Computed values

Within revPBE, GeSiO4 (I-4) is found to have a volume of the unit cell (12 atoms) of 195.9 Å³. Within DFT (PBEsol), FePd (Pm-3m) (remark: not the ground state) is found to have a volume of the unit cell of 27.00 Å³, a number of atoms in the cell of 2 and a volume per atom of 13.50 Å³. Within HSE06 hybrid DFT, LiSm3SiSe4S3 (P63) is found to have a volume of the unit cell of 539.3 Å³, a number of atoms in the cell of 24 and a volume per atom of 22.47 Å³. Within DFT (PBE), Cs2AuO4 (I4/mmm) is found to have a volume of the unit cell of 277.2 Å³ and a number of atoms in the cell of 14. NpLiKBr5 (C2/c, monoclinic) was studied in r2SCAN+rVV10, where its volume of the unit cell (32 atoms) equals 1090 Å³. Within r2SCAN meta-GGA, CuMo (Amm2, orthorhombic) is found to have a volume of the unit cell of 220.0 Å³ and a number of atoms in the cell of 16. Within PET-MAD-S 1.6+D3(BJ) (machine-learned potential), C4H5N3O2 (P1, triclinic) is found to have a volume of the unit cell of 132.1 Å³ and a number of formula units Z of 1. Ga4Te3 (Pnnm, orthorhombic) was studied in r2SCAN+rVV10, where its volume of the unit cell equals 738.9 Å³, its number of atoms in the cell equals 28 and its volume per atom equals 26.39 Å³. Within SOGGA, Li2SrSiTe4 (I222, orthorhombic) is found to have a volume of the unit cell of 455.4 Å³, a number of formula units Z of 2 and a volume per atom of 28.46 Å³. Within MACE-MPA-0 (machine-learned potential), Ir2CoNiRh2Al8 (Imm2) is found to have a volume of the unit cell (Z = 2) of 406.4 Å³ and a volume per atom of 14.52 Å³. Within r2SCAN meta-GGA, CdLu (R-3m, rhombohedral) is found to have a volume of the unit cell (hexagonal axes, Z = 3) of 145.8 Å³. Within r2SCAN meta-GGA, m-zirconium dioxide is found to have a volume of the unit cell of 141.9 Å³ and a number of formula units Z of 4.